Simulation summary

BaSi(PO4)2 in C2/m, electrons | HSE06 + SOC | peak τ-scaled power factor σS²/τ at 300 K: 3.0 ×10¹⁰ W/(m K² s) | peak τ-scaled power factor σS²/τ at 600 K: 8.1 ×10¹⁰ W/(m K² s) | peak τ-scaled power factor σS²/τ at 900 K: 14 ×10¹⁰ W/(m K² s)
C4H6N11NaO2 in C2/c, electrons | r²SCAN + SOC | peak τ-scaled power factor σS²/τ at 300 K: 12 ×10¹⁰ W/(m K² s) | peak τ-scaled power factor σS²/τ at 600 K: 15 ×10¹⁰ W/(m K² s) | peak τ-scaled power factor σS²/τ at 900 K: 14 ×10¹⁰ W/(m K² s)
HfRu2Si in Fm-3m, hole transport | r²SCAN + SOC (remark: The undoped crystal's own electrons and holes change the coefficient by 10 μV/K or more up to 10¹⁹ per cm³ at 600 K and up to 10¹⁹ at 900 K, and the second set's often at heavier doping and lower temperature too. Those values hang on the gap, and on giving electrons and holes the same relaxation time. HSE06 gives these bands a gap of 0.80 eV) | peak τ-scaled power factor σS²/τ at 300 K: 4.7 ×10¹⁰ W/(m K² s) | peak τ-scaled power factor σS²/τ at 600 K: 14 ×10¹⁰ W/(m K² s) | peak τ-scaled power factor σS²/τ at 900 K: 25 ×10¹⁰ W/(m K² s)
Ca5SeS4 in C2/m, hole transport | r²SCAN + SOC | peak τ-scaled power factor σS²/τ at 300 K: 5.9 ×10¹⁰ W/(m K² s) | peak τ-scaled power factor σS²/τ at 600 K: 19 ×10¹⁰ W/(m K² s) | peak τ-scaled power factor σS²/τ at 900 K: 33 ×10¹⁰ W/(m K² s)
BaSi4O9 in P-6c2, hole transport | r²SCAN + SOC | peak τ-scaled power factor σS²/τ at 300 K: 13 ×10¹⁰ W/(m K² s) | peak τ-scaled power factor σS²/τ at 600 K: 29 ×10¹⁰ W/(m K² s) | peak τ-scaled power factor σS²/τ at 900 K: 37 ×10¹⁰ W/(m K² s)
Bi2PrLi3 in P-3m1, mobile electrons | HSE06 | maximum S²σ/τ at 300 K for abs(S) ≥ 100 μV/K: 8.6 ×10¹⁰ W/(m K² s) | maximum S²σ/τ at 600 K for abs(S) ≥ 100 μV/K: 34 ×10¹⁰ W/(m K² s)
HoIrSi3 in I4mm, holes | r²SCAN + SOC (remark: The undoped crystal's own electrons and holes change the coefficient by 10 μV/K or more up to 10²¹ per cm³ at 300 K, up to 10²¹ at 600 K and up to 10²¹ at 900 K, and the second set's often at heavier doping and lower temperature too. Those values hang on the overlap, and on giving electrons and holes the same relaxation time. In the DFT code and without spin-orbit coupling, HSE06 gives these bands no gap) | peak τ-scaled power factor σS²/τ at 300 K: 0.19 ×10¹⁰ W/(m K² s) | peak τ-scaled power factor σS²/τ at 600 K: 0.57 ×10¹⁰ W/(m K² s) | peak τ-scaled power factor σS²/τ at 900 K: 0.95 ×10¹⁰ W/(m K² s)
BiRhO3 in Pnma, holes | HSE06 + SOC | peak τ-scaled power factor σS²/τ at 300 K: 21 ×10¹⁰ W/(m K² s) | peak τ-scaled power factor σS²/τ at 600 K: 41 ×10¹⁰ W/(m K² s) | peak τ-scaled power factor σS²/τ at 900 K: 51 ×10¹⁰ W/(m K² s)
NH4LiBeF4 in Pna2_1, mobile electrons | HSE06 + SOC | peak τ-scaled power factor σS²/τ at 300 K: 3.4 ×10¹⁰ W/(m K² s) | peak τ-scaled power factor σS²/τ at 600 K: 9.4 ×10¹⁰ W/(m K² s) | peak τ-scaled power factor σS²/τ at 900 K: 18 ×10¹⁰ W/(m K² s)
SiS2-type beryllium iodide, mobile electrons | r²SCAN + SOC | peak τ-scaled power factor σS²/τ at 300 K: 6.6 ×10¹⁰ W/(m K² s) | peak τ-scaled power factor σS²/τ at 600 K: 17 ×10¹⁰ W/(m K² s) | peak τ-scaled power factor σS²/τ at 900 K: 33 ×10¹⁰ W/(m K² s)
Ta2Ba2O7 in Cmcm, hole transport | r²SCAN + SOC | peak τ-scaled power factor σS²/τ at 300 K: 14 ×10¹⁰ W/(m K² s) | peak τ-scaled power factor σS²/τ at 600 K: 29 ×10¹⁰ W/(m K² s) | peak τ-scaled power factor σS²/τ at 900 K: 36 ×10¹⁰ W/(m K² s)
Zn4Cu2Sr9O14 in C2/m, hole transport | r²SCAN + SOC (remark: The holes are so heavy that they may hop rather than move in bands, which the calculation assumes) | peak τ-scaled power factor σS²/τ at 300 K: 2.2 ×10¹⁰ W/(m K² s) | peak τ-scaled power factor σS²/τ at 600 K: 2.6 ×10¹⁰ W/(m K² s) | peak τ-scaled power factor σS²/τ at 900 K: 3.1 ×10¹⁰ W/(m K² s)
half-Heusler RuTaSb, hole transport | HSE06 + SOC | maximum S²σ/τ at 300 K for abs(S) ≥ 100 μV/K: 23 ×10¹⁰ W/(m K² s)
Cd2MgO3 in Cmc2_1, mobile electrons | HSE06 + SOC | peak τ-scaled power factor σS²/τ at 300 K: 2.1 ×10¹⁰ W/(m K² s) | peak τ-scaled power factor σS²/τ at 600 K: 5.9 ×10¹⁰ W/(m K² s) | peak τ-scaled power factor σS²/τ at 900 K: 11 ×10¹⁰ W/(m K² s)
AlGaCu2Se2S2 in C2, hole transport | r²SCAN + SOC | peak τ-scaled power factor σS²/τ at 300 K: 15 ×10¹⁰ W/(m K² s) | peak τ-scaled power factor σS²/τ at 600 K: 43 ×10¹⁰ W/(m K² s) | peak τ-scaled power factor σS²/τ at 900 K: 59 ×10¹⁰ W/(m K² s)
RbScSe2O6 in P6_3mc, mobile electrons | r²SCAN + SOC | peak τ-scaled power factor σS²/τ at 300 K: 30 ×10¹⁰ W/(m K² s) | peak τ-scaled power factor σS²/τ at 600 K: 39 ×10¹⁰ W/(m K² s) | peak τ-scaled power factor σS²/τ at 900 K: 38 ×10¹⁰ W/(m K² s)